Calculated properties

V12Al3C8 (#193)
functional: r²SCAN
shear modulus μ: 160 GPa
elastic modulus: 383 GPa

CuAu2F12 (#15)
functional: r²SCAN
shear modulus μ: 14.6 GPa
elastic modulus: 38.3 GPa
Poisson ratio: 0.32
density: 5.93 g/cc
bulk modulus (K): 33.3 GPa
universal anisotropy factor AU: 0.83

HfZr2IrCu2Al3 (#38)
functional: r²SCAN
shear modulus μ: 73.3 GPa
elastic modulus: 188 GPa
Poisson ratio: 0.28
density: 8.40 g/cc
bulk modulus (K): 146 GPa
universal anisotropy factor AU: 0.66

hafnium monosilicide (HfSi) (#141)
functional: r²SCAN
shear modulus μ: 99 GPa
elastic modulus: 246 GPa

Y2Ge (#189)
functional: GGA-PBEsol
shear modulus μ: 38 GPa
elastic modulus: 96 GPa

SrCa(CO3)2 (#26)
functional: r2SCAN+rVV10
shear modulus μ: 30 GPa
elastic modulus: 80 GPa

Pb2HgCrO6 (#2)
functional: r2SCAN+rVV10
shear modulus μ: 12.8 GPa
elastic modulus: 34.0 GPa
Poisson ratio: 0.33
density: 7.75 g/cc
bulk modulus (K): 24.5 GPa
universal anisotropy factor AU: 14

Hf4V3Mn5 (#38)
functional: r²SCAN
shear modulus μ: 69.5 GPa
elastic modulus: 172 GPa
Poisson ratio: 0.24
density: 10 g/cc
bulk modulus (K): 110 GPa
universal anisotropy factor AU: 0.30

HfNb2B4 (#71)
functional: r²SCAN
shear modulus μ: 225 GPa
elastic modulus: 527 GPa

TmIr3B2 (P6/mmm)
functional: r²SCAN
shear modulus μ: 136 GPa
elastic modulus: 350 GPa
Poisson ratio: 0.28
density: 16.1 g/cc
bulk modulus (K): 269 GPa
universal anisotropy factor AU: 0.38

Ba3GaO (Pnma)
functional: r2SCAN+rVV10
shear modulus μ: 16.2 GPa
elastic modulus: 42.5 GPa
Poisson ratio: 0.31
density: 5.32 g/cc
bulk modulus (K): 37.4 GPa
universal anisotropy factor AU: 0.05

Ta2Ga (#140)
functional: r²SCAN
shear modulus μ: 132 GPa
elastic modulus: 325 GPa
Poisson ratio: 0.23
density: 14.3 g/cc
bulk modulus (K): 204 GPa
universal anisotropy factor AU: 0.20